DFT results

DFT-r2SCAN run on Ta₂Nb₄C₃ (space group No. 8), neutral Ta monovacancy (site 2 of 2), 27-atom cell, chemical potentials of the pure elements finished: defect formation energy = 5.11 eV
PET-OMAD-S (machine-learned potential) run on Ga4N3As (space group Pm), neutral Ga vacancy (site 2 of 4), 32-atom cell, from the pure elements (remark: doubtful: the cell isn't fully relaxed) finished: defect formation energy = 2.32 eV
WC run on MgTi5Ni6 (space group C2/m), neutral Ti vacancy (site 1 of 3), 24-atom cell, from the pure elements (remark: doubtful: it includes the strain energy of another functional's geometry) finished: defect formation energy = 1.07 eV
DFT-HSE06 run on V₂WFe (space group No. 225), neutral W monovacancy, 32-atom cell, chemical potentials of the pure elements (remark: doubtful: it includes the strain energy of another functional's geometry) finished: defect formation energy = 1.87 eV
SCAN+rVV10 run on Mg₅Ta₃N₈ (space group No. 166), neutral Mg monovacancy (site 1 of 3), 32-atom cell, chemical potentials of the pure elements (remark: doubtful: it includes the strain energy of another functional's geometry) finished: defect formation energy = 3.36 eV
MACE-MPA-0 (machine-learned potential) run on Rh5NiS8 (space group I-4m2), neutral Rh vacancy (4-fold site), 28-atom cell, from the pure elements finished: defect formation energy = 0.66 eV
r2SCAN+SOC run on Au₅Ag₃In₆Sn₂ (space group No. 25), neutral Sn monovacancy (next to 1 Ag and 6 Au), 32-atom cell, chemical potentials of the pure elements (remark: doubtful) finished: defect formation energy = 0.88 eV
DFT-PBEsol run on ordered Sn₀.₅Si₂.₅N₄ (space group No. 6), neutral N monovacancy (site 4 of 8), 28-atom cell, chemical potentials of the pure elements finished: defect formation energy = 1.64 eV
DFT-r2SCAN run on In₂TiO₅ (space group No. 62), neutral In monovacancy, 4c site (0.1, 0.25, 0.08), under In-rich conditions finished: defect formation energy = 8.20 eV
PET-OMAD-S (machine-learned potential) run on Ti₂NbAl₃ (space group No. 65), neutral Ti monovacancy, 36-atom cell, chemical potentials of the pure elements finished: defect formation energy = 2.06 eV
DFT-HSE06 run on BaIrPtGa₂ (space group No. 129), neutral Ga monovacancy (5-fold site), 30-atom cell, chemical potentials of the pure elements (remark: doubtful: it includes the strain energy of another functional's geometry) finished: defect formation energy = 3.03 eV
WC run on Mg2RhIn3 (space group Pmma), neutral N interstitial, 24-atom cell, from the pure elements (remark: doubtful: it includes the strain energy of another functional's geometry) finished: defect formation energy = 0.94 eV
DFT-r2SCAN run on paradamite (Zn₂(AsO₄)(OH)), neutral O monovacancy, 2i, frac. coords. 0.24 0.53 0.64, μ_O at the O-rich limit finished: defect formation energy = 2.62 eV
DFT-PBEsol run on Rb2PdH6 (space group Fm-3m), neutral H interstitial, 36-atom cell, from the pure elements finished: defect formation energy = 0.98 eV
DFT-PBEsol run on Zr₅TaC₂N₄ (space group No. 187), neutral N monovacancy (6-fold site), 48-atom cell, chemical potentials of the pure elements finished: defect formation energy = 3.19 eV
GAM run on Pb₃SnS₂Se₂ (space group No. 25), neutral S monovacancy (site 1 of 2), 32-atom cell, chemical potentials of the pure elements (remark: doubtful: it includes the strain energy of another functional's geometry) finished: defect formation energy = 1.64 eV